First-principles data

| Formula | Symmetry | Method | Result |
|---|---|---|---|
| chalcopyrite CuBS2 | - | r2SCAN | band gap's slope at 300 K (by thermal expansion) -0.09 meV/K; band gap's zero point shift (by thermal expansion) 1 meV; band gap's shift at 300 K (by thermal expansion) -22 meV |
| stannite Cu2HgGeS4 | I-42m | r2SCAN | band gap's slope at 300 K (by vibrations at a fixed lattice) 0.02 meV/K; band gap's zero point shift (by vibrations at a fixed lattice) -33 meV; band gap's shift at 300 K (by vibrations at a fixed lattice) -17 meV |